AsP5 (Cm), Ge on P's site, site 2a at 0.04 0 0.49 by r²SCAN+rVV10 with HSE06 band edges => transition level above valence band (0/-1) 0.05 eV, transition level below conduction band (0/-1) 0.72 eV
non-crystalline La40O60, Ag_i, avg. over sites by DFT-r2SCAN (remark: the same calculation in HSE06 failed its lab check; a learned potential made the glass) => transition level above valence band (+3/+2) 0.58 eV, transition level above valence band (+2/+1) 0.29 eV, transition level above valence band (+1/0) 2.50 eV, transition level above valence band (0/-1) 2.05 eV, transition level above valence band (+3/+1) 0.43 eV, transition level above valence band (+1/-1) 2.28 eV
1T-ZrS2 (P-3m1), P on S's site by DFT-HSE06 => transition level above valence band (+3/-1) 0.85 eV, transition level below conduction band (+3/-1) 0.86 eV
AlHg2CuS4 (I-4), Li_Hg, direct coordinates 0 0.5 0.25, Wyckoff symbol 2c by DFT-HSE06 => transition level above valence band (0/-1) 0.05 eV, transition level below conduction band (0/-1) 1.29 eV
BaAg2SnSeS3 (P1), Ag vacancy, site 1a at 0 0 0 by DFT-HSE06 => transition level above valence band (0/-1) 0.04 eV, transition level below conduction band (0/-1) 1.17 eV
MgB9N (R-3m), V_Mg by r²SCAN with HSE06 band edges (remark: further charges may be stable) => transition level above valence band (-1/-2) 1.06 eV, transition level below conduction band (-1/-2) 1.31 eV
KCa4B3O9 (Ama2), O_i by r²SCAN with HSE06 band edges (remark: further charges may be stable) => transition level above valence band (0/-2) 2.42 eV, transition level below conduction band (0/-2) 4.07 eV
wurtzite AlN (P6_3mc), Na_Al by DD-RSH-CAM => transition level above valence band (-1/-2) 2.60 eV, transition level below conduction band (-1/-2) 3.87 eV
α-quartz-type GaAsO4, Cr_Ga by DFT-HSE06 => transition level above valence band (+2/+1) 0.48 eV, transition level below conduction band (+2/+1) 4.93 eV, transition level above valence band (+1/0) 2.69 eV, transition level below conduction band (+1/0) 2.71 eV, transition level above valence band (0/-1) 5.10 eV, transition level below conduction band (0/-1) 0.30 eV
Ta2Sr4O9 (P6_3/m), W_Ta by DFT-HSE06 => transition level above valence band (+1/0) 4.14 eV, transition level below conduction band (+1/0) 1.75 eV, transition level above valence band (0/-1) 4.75 eV, transition level below conduction band (0/-1) 1.14 eV
GaIn2Cu3Se6 (C2), V_Ga by r²SCAN with HSE06 band edges => transition level above valence band (-1/-2) 0.34 eV, transition level below conduction band (-1/-2) 0.61 eV, transition level above valence band (-2/-3) 0.60 eV, transition level below conduction band (-2/-3) 0.35 eV
BiBaSbO6 (P-31c), Sn_Bi by DFT-HSE06 (remark: further charges may be stable) => transition level above valence band (0/-1) 1.24 eV, transition level below conduction band (0/-1) 2.12 eV
zircon-type VBiO4, vanadium-on-Bi antisite by DFT-HSE06 => transition level above valence band (+2/+1) 1.00 eV, transition level below conduction band (+2/+1) 2.74 eV, transition level above valence band (+1/0) 1.65 eV, transition level below conduction band (+1/0) 2.09 eV, transition level above valence band (0/-1) 2.94 eV, transition level below conduction band (0/-1) 0.80 eV
Mg3As2 (Ia-3), Sc on Mg's site by r²SCAN with HSE06 band edges (remark: further charges may be stable) => transition level above valence band (+1/0) 1.87 eV, transition level below conduction band (+1/0) 0.18 eV
Mg3Rb4H10 (Cmce), V_Rb, on the 8f position with (x, y, z) = (0, 0.24, 0.1) by DFT-HSE06 => transition level above valence band (+1/-1) 1.76 eV, transition level below conduction band (+1/-1) 2.71 eV
PbTeO3 (P41), interstitial Pb by r²SCAN with HSE06 band edges (remark: further charges may be stable) => transition level above valence band (+4/+2) 1.08 eV, transition level below conduction band (+4/+2) 2.74 eV, transition level above valence band (+2/0) 2.85 eV, transition level below conduction band (+2/0) 0.97 eV, transition level above valence band (0/-1) 2.90 eV, transition level below conduction band (0/-1) 0.92 eV
hexagonal perovskite Ta4Ba5O15, V_O, Wyckoff site 6i, x = 0.16, y = 0.84, z = 0.39 by DD-RSH-CAM (remark: further charges may be stable) => transition level above valence band (+2/+1) 4.43 eV, transition level below conduction band (+2/+1) 1.20 eV, transition level above valence band (+1/0) 5.07 eV, transition level below conduction band (+1/0) 0.56 eV
2H-MoSeS (P6_3mc), V_S by r²SCAN+rVV10 with HSE06 band edges => transition level above valence band (0/-1) 1.00 eV, transition level below conduction band (0/-1) 0.37 eV
β-SnS, Sb_Sn by DFT-HSE06 (remark: By its imaginary polar vibration the perfect crystal would distort at 0 K, and these numbers are for the undistorted form) => transition level above valence band (+1/0) 0.57 eV, transition level below conduction band (+1/0) 0.00 eV
AgInTeSe (Cc), In on Ag's site by DFT-HSE06 (remark: further charges may be stable) => transition level above valence band (+2/+1) 0.88 eV, transition level below conduction band (+2/+1) 0.04 eV, transition level above valence band (+1/0) 0.91 eV, transition level below conduction band (+1/0) 0.01 eV
ScAl7N8 (Cm), C on N's site, site 4b at 0.03 0.26 0.18 by DFT-HSE06 => transition level above valence band (+3/+1) 0.86 eV, transition level below conduction band (+3/+1) 4.51 eV, transition level above valence band (+1/0) 0.88 eV, transition level below conduction band (+1/0) 4.50 eV, transition level above valence band (0/-1) 2.46 eV, transition level below conduction band (0/-1) 2.92 eV
2H-MoS2 (P6_3/mmc), Cl_S by DFT-HSE06 => transition level above valence band (+1/0) 0.87 eV, transition level below conduction band (+1/0) 0.59 eV
Al2Ag2TeS3 (C2), H_i by r²SCAN with HSE06 band edges => transition level above valence band (+1/-1) 1.58 eV, transition level below conduction band (+1/-1) 1.02 eV
Ti3O3N2 (Cm), S on N's site, site 2a at 0.82 0 0.06 by r²SCAN with HSE06 band edges (remark: further charges may be stable) => transition level above valence band (+1/0) 2.96 eV, transition level below conduction band (+1/0) 0.01 eV